DFT results

According to r2SCAN+U, FeAlB2O6 in R-3 has an isochoric specific heat at 298 K of 0.730 J/(g K).
According to DFT-r2SCAN, Al2Zn3Se6 in R3 has an isochoric specific heat at 298 K of 0.351 J/(g K).
According to DFT-r2SCAN, Ba2Y2O5 in C2/m has an isochoric specific heat at 298 K of 0.364 J/(g K).
According to r2SCAN+rVV10, LuSBr in Pmmn has an isochoric specific heat at 298 K of 0.246 J/(g K).
According to r2SCAN+rVV10, 3R-MoS2 in R3m has an isochoric specific heat at 298 K of 0.390 J/(g K).
According to DFT-r2SCAN, LaTeF in P63/mmc has an isochoric specific heat at 298 K of 0.249 J/(g K).
At the DFT-r2SCAN level, AlKAs2O7 in P-1 shows an isochoric specific heat at 298 K of 0.595 J/(g K).
According to DFT-r2SCAN, Mg2SnS4 in Pnma has an isochoric specific heat at 298 K of 0.531 J/(g K).
At the r2SCAN+rVV10 level, MnBiSe2I in C2/m shows an isochoric specific heat at 298 K of 0.221 J/(g K).
According to DFT-r2SCAN, Hg2AgBS4 in Pmn21 has an isochoric specific heat at 298 K of 0.269 J/(g K).
According to DFT-r2SCAN, CdP2O6 in C2/c has an isochoric specific heat at 298 K of 0.537 J/(g K).
At the r2SCAN+U level, johannsenite (MnCaSi2O6) shows an isochoric specific heat at 298 K of 0.689 J/(g K).
According to DFT-r2SCAN, CdSeO4·H2O in P21/c has an isochoric specific heat at 298 K of 0.520 J/(g K).
At the r2SCAN+U level, V2LuO6 in P-1 shows an isochoric specific heat at 298 K of 0.443 J/(g K).
At the r2SCAN+U level, MnCrO3 in P-1 shows an isochoric specific heat at 298 K of 0.590 J/(g K).
According to DFT-r2SCAN, CrMnK3O8 in R3m has an isochoric specific heat at 298 K of 0.700 J/(g K).
At the DFT-r2SCAN level, ZnSr2PN in P21/m shows an isochoric specific heat at 298 K of 0.394 J/(g K).
At the DFT-r2SCAN level, W2CuTmO8 in P2/c shows an isochoric specific heat at 298 K of 0.311 J/(g K).
At the r2SCAN+rVV10 level, BiSbS3 in Pnma shows an isochoric specific heat at 298 K of 0.274 J/(g K).
At the DFT-r2SCAN level, orthorhombic ZnGeN2 shows an isochoric specific heat at 298 K of 0.424 J/(g K).
At the r2SCAN+rVV10 level, MgSe in P63/m shows an isochoric specific heat at 298 K of 0.443 J/(g K).
According to DFT-r2SCAN, CsH2PO4 in P21 has an isochoric specific heat at 298 K of 0.486 J/(g K).
At the DFT-r2SCAN level, SrNa2P4O12 in P4/nbm shows an isochoric specific heat at 298 K of 0.694 J/(g K).
According to DFT-r2SCAN, Al3LaCaO7 in Cmm2 has an isochoric specific heat at 298 K of 0.569 J/(g K).